DFT results

r²SCAN predicts that Sn2Ge2O7 (P-1) has a stiffness matrix element C45 of -5.2 GPa, a stiffness matrix element C46 of -4.0 GPa and a stiffness matrix element C56 of -0.6 GPa. r²SCAN gives Sr3Mg2Ag4 (C2/m, #12) a stiffness matrix element C11 of 44.6 GPa, a stiffness matrix element C12 of 34.9 GPa, a stiffness matrix element C13 of 23.3 GPa, a stiffness matrix element C22 of 58.7 GPa, a stiffness matrix element C23 of 26.3 GPa and a stiffness matrix element C33 of 56.5 GPa. r²SCAN predicts that Ca2ZnAsN (P21/m, #11) has a stiffness matrix element C46 of 7.1 GPa. r²SCAN gives Cu2(PO4)F (C2/c, #15) a stiffness matrix element C46 of -5.2 GPa. r²SCAN+rVV10 gives C16H10Br2F4N6O2 (P-1, #2) a stiffness matrix element C44 of 4.2 GPa, a stiffness matrix element C55 of 14.2 GPa, a stiffness matrix element C66 of 5.3 GPa, a stiffness matrix element C14 of 2.7 GPa, a stiffness matrix element C15 of -9.3 GPa and a stiffness matrix element C16 of -0.8 GPa. r²SCAN+rVV10 gives NbNi2Te3 (P21/m) a stiffness matrix element C46 of 10.8 GPa. r²SCAN gives CaSc4O6 (Cmcm, #63) a stiffness matrix element C11 of 327 GPa, a stiffness matrix element C12 of 109 GPa, a stiffness matrix element C13 of 90.0 GPa, a stiffness matrix element C22 of 288 GPa, a stiffness matrix element C23 of 102 GPa and a stiffness matrix element C33 of 252 GPa. r²SCAN+rVV10 predicts that C9H10NO12Pr (P-1, #2) has a stiffness matrix element C45 of 2.6 GPa, a stiffness matrix element C46 of -2.2 GPa and a stiffness matrix element C56 of 4.7 GPa. r²SCAN predicts that Ti3P-type Nb3Si (P42/n) has a stiffness matrix element C16 of 4.0 GPa. r²SCAN predicts that In3O2F5 (Pnma, #62) has a stiffness matrix element C44 of 35.4 GPa, a stiffness matrix element C55 of 75.2 GPa and a stiffness matrix element C66 of 49.9 GPa. r²SCAN+U gives Mg2WMoO6 (P21/c, #14) a stiffness matrix element C44 of 67.4 GPa, a stiffness matrix element C55 of 80.1 GPa, a stiffness matrix element C66 of 102 GPa, a stiffness matrix element C15 of 12.0 GPa, a stiffness matrix element C25 of 8.5 GPa and a stiffness matrix element C35 of -15.5 GPa. r²SCAN gives monoclinic LaTaO4 (P21/c, #14) a stiffness matrix element C46 of -7.8 GPa. r²SCAN+U gives YCrWO6 (Pna21, #33) a stiffness matrix element C11 of 294 GPa, a stiffness matrix element C12 of 133 GPa, a stiffness matrix element C13 of 75.0 GPa, a stiffness matrix element C22 of 299 GPa, a stiffness matrix element C23 of 113 GPa and a stiffness matrix element C33 of 404 GPa. r²SCAN gives Sc3GaO (Pm-3m, #221) a stiffness matrix element C11 of 218 GPa, a stiffness matrix element C12 of 60.4 GPa and a stiffness matrix element C44 of 71.0 GPa. r²SCAN+U gives SrNi(CO3)2 (R-3, #148) a stiffness matrix element C15 of -15.9 GPa. r²SCAN gives PdPtAg2 (P63/mmc) a stiffness matrix element C11 of 264 GPa, a stiffness matrix element C12 of 126 GPa, a stiffness matrix element C13 of 108 GPa, a stiffness matrix element C33 of 249 GPa and a stiffness matrix element C44 of 34.5 GPa. r²SCAN predicts that Hf2Pd9Ag (P4/mmm, #123) has a stiffness matrix element C11 of 230 GPa, a stiffness matrix element C12 of 151 GPa, a stiffness matrix element C13 of 146 GPa, a stiffness matrix element C33 of 228 GPa, a stiffness matrix element C44 of 91.1 GPa and a stiffness matrix element C66 of 97.4 GPa. r²SCAN+U+rVV10 gives Cs3Mo2Br9 (P63/mmc, #194) a stiffness matrix element C11 of 30.7 GPa, a stiffness matrix element C12 of 10.6 GPa, a stiffness matrix element C13 of 7.0 GPa, a stiffness matrix element C33 of 28.0 GPa and a stiffness matrix element C44 of 6.0 GPa. r²SCAN gives Sc3Mn2RhGe3 (Amm2, #38) a stiffness matrix element C44 of 70.6 GPa, a stiffness matrix element C55 of 81.4 GPa and a stiffness matrix element C66 of 77.6 GPa. r²SCAN predicts that Ta2V2Mo3 (C2/m, #12) has a stiffness matrix element C11 of 294 GPa, a stiffness matrix element C12 of 210 GPa, a stiffness matrix element C13 of 173 GPa, a stiffness matrix element C22 of 314 GPa, a stiffness matrix element C23 of 167 GPa and a stiffness matrix element C33 of 336 GPa. r²SCAN predicts that La2GeO4(CO3) (P-1, #2) has a stiffness matrix element C44 of 37.9 GPa, a stiffness matrix element C55 of 42.2 GPa, a stiffness matrix element C66 of 35.0 GPa, a stiffness matrix element C14 of 3.2 GPa, a stiffness matrix element C15 of -3.9 GPa and a stiffness matrix element C16 of -0.9 GPa. r²SCAN gives MgSc2F8 (C2/m, #12) a stiffness matrix element C44 of 36.0 GPa, a stiffness matrix element C55 of 79.4 GPa, a stiffness matrix element C66 of 39.3 GPa, a stiffness matrix element C15 of -54.8 GPa, a stiffness matrix element C25 of 20.5 GPa and a stiffness matrix element C35 of -3.4 GPa. r²SCAN gives Li3GaF6 (Pna21) a stiffness matrix element C11 of 91.0 GPa, a stiffness matrix element C12 of 41.5 GPa, a stiffness matrix element C13 of 33.7 GPa, a stiffness matrix element C22 of 116 GPa, a stiffness matrix element C23 of 45.8 GPa and a stiffness matrix element C33 of 135 GPa. r²SCAN+rVV10 predicts that C7H5NO5Sr (P-1, #2) has a stiffness matrix element C45 of -8.2 GPa, a stiffness matrix element C46 of 4.1 GPa and a stiffness matrix element C56 of -2.8 GPa. r²SCAN predicts that Zr2Pd3Pt4 (C2/m) has a stiffness matrix element C11 of 312 GPa, a stiffness matrix element C12 of 179 GPa, a stiffness matrix element C13 of 151 GPa, a stiffness matrix element C22 of 277 GPa, a stiffness matrix element C23 of 171 GPa and a stiffness matrix element C33 of 317 GPa. r²SCAN+rVV10 gives Ga3PTe3 (Cm, #8) a stiffness matrix element C44 of 32.0 GPa, a stiffness matrix element C55 of 29.1 GPa, a stiffness matrix element C66 of 19.1 GPa, a stiffness matrix element C15 of -3.4 GPa, a stiffness matrix element C25 of 5.9 GPa and a stiffness matrix element C35 of -11.0 GPa. r²SCAN predicts that MgSeO3 (Pnma) has a stiffness matrix element C11 of 169 GPa, a stiffness matrix element C12 of 43.8 GPa, a stiffness matrix element C13 of 56.0 GPa, a stiffness matrix element C22 of 154 GPa, a stiffness matrix element C23 of 71.9 GPa and a stiffness matrix element C33 of 183 GPa. r²SCAN+U gives Mg2Cr2O7 (P-1) a stiffness matrix element C44 of 44.6 GPa, a stiffness matrix element C55 of 56.2 GPa, a stiffness matrix element C66 of 55.7 GPa, a stiffness matrix element C14 of 6.7 GPa, a stiffness matrix element C15 of -6.2 GPa and a stiffness matrix element C16 of 4.1 GPa. r²SCAN gives MnNiGa2 (P4/mmm, #123) a stiffness matrix element C11 of 169 GPa, a stiffness matrix element C12 of 80.6 GPa, a stiffness matrix element C13 of 112 GPa, a stiffness matrix element C33 of 155 GPa, a stiffness matrix element C44 of 88.0 GPa and a stiffness matrix element C66 of 77.0 GPa. r²SCAN+rVV10 gives SrRe2O8 (P-3m1, #164) a stiffness matrix element C11 of 74.7 GPa, a stiffness matrix element C12 of 24.7 GPa, a stiffness matrix element C13 of 18.9 GPa, a stiffness matrix element C33 of 24.3 GPa, a stiffness matrix element C44 of 20.6 GPa and a stiffness matrix element C14 of -22.1 GPa. r²SCAN gives V3W2Cr (Cmmm) a stiffness matrix element C44 of 69.0 GPa, a stiffness matrix element C55 of 55.3 GPa and a stiffness matrix element C66 of 111 GPa. r²SCAN+rVV10 predicts that C18H24CuN2O12 (P-1, #2) has a stiffness matrix element C11 of 52.2 GPa, a stiffness matrix element C12 of 29.5 GPa, a stiffness matrix element C13 of 19.5 GPa, a stiffness matrix element C22 of 29.0 GPa, a stiffness matrix element C23 of 15.4 GPa and a stiffness matrix element C33 of 36.3 GPa.